DFT results

formula  symmetry  case  experiment  method  result
SrMgZnAl  F-43m, #216  at 1.5 GPa  -  PBEsol  lowest ω_opt(Γ) (< 0 if imaginary) 113.7 cm^-1
Hf4Fe2Ga5  P2/m  -  -  r2SCAN  calculated VBM–CBM gap 0.00 eV
Mn2NiCuN  P4/mmm, #123  -  -  r2SCAN  mean ε2 over 800–2500 nm (interband only, no Drude term) 18
ZnCN2(110) surface  I-42d, #122  6.2 Å film  -  PET-OMAD-S+D3(BJ) (machine-learned potential)  surface energy 0.47 J m⁻²
HgCoNpO6  P-31c  -  -  HSE06  calculated VBM–CBM gap 2.03 eV
Sc2Se3  P-3m1, #164  -  Sc2Se3 (Fddd): cohesive energy = 4.91 eV per atom (heats of formation); Sc2Se3 (Sc2S3 type, orthorhombic, Fddd): density = 4.55 g/cm³ (298 K)  r²SCAN+rVV10  energy above hull (E_hull) 73 meV per atom; E_coh per atom 5.21 eV per atom; density 4.43 g/cc
FeIr5  P4/mmm, #123  -  -  r2SCAN  magnetic moment per atom 0.00 μ_B/atom
Ta8Co  I4/mmm  -  -  r2SCAN  shortest Ta–Co distance 2.77 Å; nearest-neighbour spacing d(Ta–Ta) 2.81 Å